DFT results

With DFT-r2SCAN, we obtain for Sn2IrRhNb2 [Pm, no. 6] a distance to the convex hull of 0.0 meV/atom, a cohesive energy per atom of 5.94 eV atom⁻¹, a crystallographic density Dx of 10.09 g/cm^3 and a ΔEf with SOC of -0.614 eV atom⁻¹.
Calculations on PtRaH6 [R-3m, no. 166] with DFT-r2SCAN yield an electron effective mass in the ab plane of 0.45 m0 and an electron effective mass me* along the c direction of 0.50 m0.
With PET-OMat-S (machine-learned potential), we obtain for Cs3RbTe2 [P-4m2] (-0.75% biaxial strain in the (001) plane) a minimum optical phonon frequency ω_min at the Γ point (imaginary modes negative) of 34.44 cm⁻¹.
With DFT-r2SCAN, we obtain for the (010) surface of TcOsSb4 [P2/m] a surface energy σ of 1.07 J m-2.
Calculations on Si on P's site in BaAu2P4 [Fddd] (in the growth that favours it most) with r²SCAN with HSE06 band edges yield a defect formation energy at mid-gap of 1.10 eV.
Calculations on BiYCa2O6 [R3, no. 146] with DFT-r2SCAN yield a number of electrons in occupied 2p states per O atom of 5.1 and a barycentre of the filled part of the O 2p band referenced to the valence band edge Ev of -1.21 eV.
Calculations on interstitial copper diffusion in chalcopyrite copper aluminum diselenide (ion charge: 1, path: the easiest) with r²SCAN on a learned potential's paths yield an E_mig of 0.11 eV.
Calculations on Bi6MgO20P4 [P-1, no. 2] with r²SCAN shifted to the HSE06 gap with spin–orbit coupling yield a direct absorption edge (α = 1 μm⁻¹) of 4.39 eV, a calculated onset–gap separation (E_onset − E_gap) of 0.12 eV, a direct absorption edge (α = 10 μm⁻¹) of 4.69 eV, a direct-transition absorption coefficient α(589 nm) of 0.00 per μm and a photovoltaic efficiency limit of a 0.5 μm film from direct optical transitions of 0.0 %.
With DFT-r2SCAN, we obtain for RhScSi [Pnma, no. 62] a number of electrons in occupied 3d states per Sc atom of 1.8, a centroid of the occupied Sc 3d PDOS (EF = 0) of -2.23 eV, a number of electrons in occupied 4d states per Rh atom of 8.4, a centroid of the occupied Rh 4d PDOS (EF = 0) of -3.23 eV, a number of electrons in occupied 3p states per Si atom of 3.0 and a centroid of the occupied Si 3p PDOS (EF = 0) of -3.46 eV.
With r²SCAN+rVV10 with HSE06 band edges, we obtain for Pd(100)/single-layer SnS (remark: the sheet didn't stay whole; this method failed a lab check: a barrier's change between two contacts, against spectra) an n-type Schottky barrier height of 0.853 eV and a p-type Schottky barrier height of 1.285 eV.
With DFT-r2SCAN, we obtain for MgSm2Ge2 [P4/mbm, no. 127] a C11 of 123 GPa, a C12 of 43.2 GPa, a C13 of 51.7 GPa, a C33 of 135 GPa, a C44 of 77.4 GPa and a C66 of 66.2 GPa.
Calculations on Cs2Cu3SnF12 [P21/c] with DFT-r2SCAN yield a C44 of 17.4 GPa, a C55 of 19.7 GPa, a C66 of 19.0 GPa, a C15 of -2.2 GPa, a C25 of -6.0 GPa and a C35 of -8.7 GPa.
With RS-DDH, we obtain for Li2TiI6 [R-3] a calculated energy band gap of 2.03 eV.
Calculations on SnRb4SiSe6 [P1, no. 1] with r²SCAN+rVV10 yield a distance to the convex hull of 5 meV/atom, a cohesive energy per atom of 3.42 eV atom⁻¹, a crystallographic density Dx of 3.89 g/cm^3 and a ΔEf with SOC of -1.098 eV atom⁻¹.
With DFT-r2SCAN, we obtain for Ru7Sc4Ge6 [Im-3m, no. 229] a √⟨u²⟩ per Cartesian component for Sc at 298 K of 0.089 Å, a √⟨u²⟩ per Cartesian component for Ru at 298 K of 0.067 Å and a √⟨u²⟩ per Cartesian component for Ge at 298 K of 0.070 Å.
With r²SCAN+rVV10, we obtain for Cs6BSb3 [P2_1/m, no. 11] a formation enthalpy of -0.41 eV atom⁻¹.
Calculations on Mg on In's site in Ba2In2O5 [Ima2] (site 4b at 0.25 0.56 0.03) with r²SCAN with HSE06 band edges (remark: further charges may be stable) yield a FWHM at 300 K of the luminescence from electron capture by a centre of charge 0 of 0.57 eV.
With r²SCAN+rVV10, we obtain for amorphous AlYO (atomic ratio Al:Y:O = 25:15:60) (remark: a learned potential made the glass) an electronic dielectric constant εel of 3.19 and a static dielectric constant ε0 of 11.1.
Calculations on copper iron selenide (CuFeSe2) [P1, no. 1] with DFT-HSE06 yield a calculated smallest direct gap of 1.13 eV.
With r²SCAN+U, we obtain for ScCrO4 [Fddd] (remark: without LO-TO splitting) a highest Γ-point phonon frequency of 912 cm⁻¹.
With DFT-r2SCAN, we obtain for Mg2B2O5 [P21/c] a nearest-neighbour bond length d(B–O) of 1.34 Å and a nearest-neighbour bond length d(Mg–O) of 1.98 Å.
With DFT-r2SCAN, we obtain for the (110) face of tetragonal pentatungsten trisilicide (top layer 2 Si, then 2 W) a work function of 4.78 eV.
Calculations on Fe3Ni3Sb2As [P-6] with SevenNet-0 (machine-learned potential) (remark: not the ground state) yield a formation enthalpy of -0.03 eV atom⁻¹.
Calculations on NiP3O9 [Pccn] with r²SCAN+U yield an average volume per atom of 12.1 Å³ per atom.
Calculations on ZnCdO2 [P3m1, no. 156] with DFT-r2SCAN (remark: without LO-TO splitting) yield a highest Γ-point phonon frequency of 548 cm⁻¹.
With DFT-r2SCAN, we obtain for K2Sc2SnO6 [C2/m] a Vzz at the K nucleus of -4.69 ×10²¹ V/m², an asymmetry parameter η of the K EFG tensor of 0.04, a magnitude of e²qQ/h at the K site of 6.84 MHz, a highest zero-field quadrupole resonance frequency of the K nuclei of 3.42 MHz, a Vzz at the Sc nucleus of 3.55 ×10²¹ V/m² and an asymmetry parameter η of the Sc EFG tensor of 0.12.
Calculations on AgTaZr2 [Pmmm, no. 47] with DFT-r2SCAN yield an absorption cross section per particle volume (C_abs/V) for a small sphere immersed in water, 400 to 700 nm of 16 μm²/μm³ and an absorption cross section per particle volume (C_abs/V) for a small sphere immersed in water, 700 to 1350 nm of 4.4 μm²/μm³.
Calculations on TiTa2Ge2Si4 [C222] with DFT-PBEsol yield an average volume per atom of 14.6 Å³ per atom.
With DFT-r2SCAN, we obtain for Co3HfB2 [P6/mmm, no. 191] an imaginary part of the dielectric constant due to interband transitions at 0.5 eV of 62, an imaginary part of the dielectric constant due to interband transitions at 0.75 eV of 36, an imaginary part of the dielectric constant due to interband transitions at 1 eV of 30, an imaginary part of the dielectric constant due to interband transitions at 1.25 eV of 22, an imaginary part of the dielectric constant due to interband transitions at 1.5 eV of 26 and an imaginary part of the dielectric constant due to interband transitions at 2 eV of 22.
Calculations on AgTi2ZrC [P4/mmm, no. 123] with DFT-r2SCAN yield a Zr 4d projected DOS at the Fermi level (states/eV per Zr atom) of 0.59, a Ti 3d projected DOS at the Fermi level (states/eV per Ti atom) of 0.80, an Ag 4d projected DOS at the Fermi level (states/eV per Ag atom) of 0.13 and a C 2p projected DOS at the Fermi level (states/eV per C atom) of 0.054.
With r²SCAN+rVV10, we obtain for Cs3Tl2MgBr9 [P-3m1] a colour parameter L* of 40, a CIELAB a* of 5, a yellowness (b*) of 4 and a chroma in the CIE L*a*b* colour space of 6.
With DFT-PBEsol, we obtain for CdMgBe2Se4 [I-4, no. 82] (remark: without LO-TO splitting) a highest Γ-point phonon frequency of 506 cm⁻¹.